Calculated properties

Compound & Symmetry & Case & Method & Result \\
\hline
CsAuO & Cmcm & - & DD-r²SCANH with spin-orbit coupling & calculated band gap 3.2 eV \\
SrMg2N2 & P-3m1 & +0.8% biaxial strain in the (0001) plane & PET-OMAD-S (machine-learned potential) & energy relative to the unstrained cell 1.219 meV/atom; mean in-plane stress, positive in tension 1.699 GPa \\
Nd2MoO4(SeO3)2 & P-1 & - & DFT (r2SCAN) & density 5.31 g/cm³; energy above competing phases -13 meV/atom \\
Rb2RuTaO6 & Imm2 & - & r²SCAN+rVV10 & largest atomic moment 1.48 μB; magnetisation 0.00 T; lead of parallel spins over the best other order -19 meV per magnetic atom \\